DFT results

vdW-DF3-opt2 predicts that tetragonal CdIn2SnAs4 [I-42m, No. 121] has a unit cell volume (Z = 2) of 455.6 Å³. r2SCAN+SOC gives Y2PdTe [R3m] a unit cell volume (hexagonal axes) of 328.7 Å³ and a number of atoms in the cell of 12. DFT (PBEsol) predicts that tetragonal NbRuPt2 [P4/mmm, No. 123] has a conventional cell volume (Z = 1) of 59.58 Å³. r2SCAN+rVV10 gives cubic SrIn2O4 [Fd-3m, No. 227] a unit-cell volume of 841.7 Å³ and a number of formula units Z of 8. PET-OMAD-S (machine-learned potential) gives rock-salt InSb [Fm-3m, No. 225] a unit-cell volume of 219.5 Å³ and a number of formula units Z of 4. PET-OMat-S (machine-learned potential) predicts that hexagonal ordered MnSb0.25As0.75 [P-6m2, No. 187] has a cell volume of 137.8 Å³ and a number of atoms in the cell of 8. DFT (r2SCAN) gives monoclinic Ag3Al [C2/m, No. 12] a unit cell volume (16 atoms) of 266.1 Å³. r2SCAN+rVV10 gives C2H5LiO2 [Pbca] a volume of the unit cell (80 atoms) of 624.0 Å³ and a volume per atom of 7.800 Å³. MACE-MPA-0 (machine-learned potential) predicts that orthorhombic Rb2CuVS4 [Fddd, No. 70] has a volume of the unit cell of 1815 Å³, a number of atoms in the cell of 64 and a volume per atom of 28.36 Å³. DFT (PBEsol) gives rutile MnF2 [P42/mnm, No. 136] (remark: not the ground state) a volume of the unit cell of 79.35 Å³ and a number of formula units Z of 2. hybrid DFT (HSE06) gives monoclinic CuNiV2O7 [Cc, No. 9] a cell volume of 588.0 Å³ and a number of atoms in the cell of 44. r2SCAN+D3(BJ) gives SnPt2O6 [C2/m] a cell volume of 218.6 Å³ and a number of atoms in the cell of 18. DFT (PBE) gives orthorhombic FeRhAs [Pnma, No. 62] a cell volume V of 170.0 Å³ and a number of formula units Z of 4. r2SCAN+U+rVV10 gives rhombohedral V3MoO6 [R3, No. 146] a conventional cell volume (hexagonal axes) of 315.6 Å³ and a number of formula units Z of 3. DFT (PBEsol) gives BaSrRhNiO6 [F-43m] (remark: doubtful) a volume of the unit cell of 478.4 Å³ and a number of formula units Z of 4. DFT (r2SCAN) predicts that orthorhombic Na5InS4 [I222, No. 23] has a unit cell volume of 498.2 Å³ and a number of atoms in the cell of 20.